HSE06 hybrid DFT predicts that LiCu3O2 (P2) has a calculated lowest direct band-gap energy E_dir of 2.581 eV.

RS-DDH predicts that C7H11NO5 (P-1) ([010] axis strained by +2%, remaining dimensions unchanged) has a calculated lowest direct band-gap energy E_dir of 5.636 eV.